Ba2MnN3 (space group P-1, No. 2) was studied in r2SCAN, where its magnetic moment equals 0.00 μB per atom.
Within r2SCAN+U, Nd3Ni2Sb3O14 (space group C2, No. 5) (remark: 4f moments left out) is found to have a magnetic moment of 0.00 μB per atom.
LuMn2Sb2 (space group P-3m1, No. 164) was studied in AM05+U, where its magnetic moment equals 0.00 μB per atom.
FePd3Pt5 (space group Imm2, No. 44) (ferromagnetic) was studied in LDA, where its magnetic moment equals 0.55 μB per atom.
Within r2SCAN+U, SrMoSiO5 (space group C2/c, No. 15) is found to have a magnetic moment of 0.00 μB per atom.
Experimentally, Bi2NiMnO6 (C2) has a saturation moment per atom of 0.4 μB (bulk). double perovskite bismuth nickel manganese oxide (space group P21/c, No. 14) was studied in r2SCAN+U, where its magnetic moment equals 0.50 μB per atom.
Ag3PtBr6F2 (space group C2/m, No. 12) was studied in r2SCAN+rVV10, where its magnetic moment equals 0.00 μB per atom.
KCu2NbSe4 (space group Ama2, No. 40) was studied in r2SCAN, where its magnetic moment equals 0.00 μB per atom.
KScTe2 (space group R-3m, No. 166) was studied in r2SCAN, where its magnetic moment equals 0.00 μB per atom.
orthorhombic perovskite NdCuO3 was studied in r2SCAN (remark: 4f moments left out), where its magnetic moment equals 0.00 μB per atom.
Within r2SCAN, MnCrNbTe4 (space group Cm, No. 8) is found to have a magnetic moment of 0.00 μB per atom.
Fe4CoNi3 (space group P4mm, No. 99) ((100) plane strained biaxially by +1%) was studied in PBEsol, where its magnetic moment equals 1.65 μB per atom.
SrFe5As3 (space group Cmcm, No. 63) was studied in r2SCAN, where its magnetic moment equals 0.00 μB per atom.
Within r2SCAN, La2CuSiN4 (space group P21/m) is found to have a magnetic moment of 0.12 μB per atom.
Mg3Sb2As4 (space group P-3m1) was studied in r2SCAN+rVV10, where its magnetic moment equals 0.00 μB per atom.
Within r2SCAN, Hf2CrPd9 (space group P4/mmm, No. 123) is found to have a magnetic moment of 0.00 μB per atom.
Within r2SCAN, NaCrP2S6 (space group P21/c, No. 14) is found to have a magnetic moment of 0.00 μB per atom.
Within r2SCAN+rVV10, ordered Na1.75Li0.25CdSn0.25Ge0.75S4 (space group P1, No. 1) is found to have a magnetic moment of 0.00 μB per atom.
rock-salt EuTe (space group Fm-3m) was studied in optB86b-vdW, where its magnetic moment equals 3.50 μB per atom.
Ti2FeGa3 (space group P63/mmc, No. 194) was studied in r2SCAN, where its magnetic moment equals 0.00 μB per atom.
AcMn2O6 (space group P-31m, No. 162) was studied in r2SCAN, where its magnetic moment equals 0.56 μB per atom.
Within r2SCAN+U, KAc2UO6 (space group Pnnm, No. 58) is found to have a magnetic moment of 0.10 μB per atom.
Within r2SCAN+rVV10, LiBa6ScTe4S6 (space group P-3) is found to have a magnetic moment of 0.00 μB per atom.
Within r2SCAN, gadolinium fluorosulfide (space group P4/nmm, No. 129) is found to have a magnetic moment of 2.33 μB per atom.